Simulation summary

| crystal | symmetry | case | theory | result |
|---|---|---|---|---|
| Ni3InSn2 | #191 | -3% biaxial strain parallel to (0001) | DFT (PBEsol) | lowest optical phonon frequency at Γ (imaginary shown as negative) 77.00 cm^-1 |
| HfV2Se4 | #74 | - | DFT (PBEsol) | enthalpy of formation -0.75 eV/atom |
| InAl3As2Bi2 | P3m1 | - | r2SCAN50 | computed band gap 1.21 eV |
| V6FeCo | #139 | - | DFT (r2SCAN) | PDOS(EF) of vanadium 3d orbitals per eV per atom of V 0.59; PDOS(EF) of iron 3d orbitals per eV per atom of Fe 0.38; PDOS(EF) of cobalt 3d orbitals per eV per atom of Co 0.30 |
| Mn2FeF6 | P42/mnm | - | r2SCAN+U | band gap pressure coefficient 9.9 meV/GPa; computed bandgap volume deformation potential αV -0.97 eV; computed volume deformation potential of the minimum direct band gap -1.16 eV; d ln M/d ln V 0.06; bulk modulus 98.3 GPa |
| AuCrS2 | #166 | 300 K | DFT (r2SCAN) | lattice thermal conductivity (κl) along [100] 22 W/mK; κL along b 22 W/mK; lattice thermal conductivity κl in the c direction 32 W/mK |
| Cmcm Zr3AlN(001) on P63/mmc Dy(10-11) | - | - | r2SCAN+rVV10 | ideal work of separation 2.62 J/m2; minimum interfacial distance 2.96 Å; contact potential difference Φ(Zr3AlN) − Φ(Dy) 0.64 eV |
| C6H26As2Mn3N8S6 | #2 | - | r2SCAN+rVV10 | hole effective mass mh* at 8° from [100] 1.8 m₀; hole effective mass at 20 degrees from the direction perpendicular to the ab plane 3.7 m₀; hole mass mh at 22° off the b-axis 11 m₀ |
| PbY5Te4 | #87 | - | DFT (r2SCAN) | area-weighted mean surface energy from the Wulff construction 0.46 J/m2; flatness of the crystal's equilibrium form 1.009; Wulff shape elongation 1; degree of sphericity of the equilibrium crystal habit 0.81; ΔEf (5 nm particle) -1.297 eV/atom |
| La2RuCu3Sn4 | P-4m2 | - | DFT (r2SCAN) | cell volume per atom 21.7 Å³/atom |
| Ta4W | #166 | uniaxial [11-20] strain of -4.5%, laterally clamped | DFT (r2SCAN) | density of states N(E) averaged over approximately EF ± 0.2 eV 0.972 states/eV per atom; strain energy 37.01 meV per atom; σ (uniaxial, tension positive) -15.72 GPa |
| LaBiO2I2 | #99 | - | Boltzmann equation in r2SCAN+D4 | average frequency-normalised phonon broadening at 300 K from r2SCAN including dispersion interactions 9.8 % |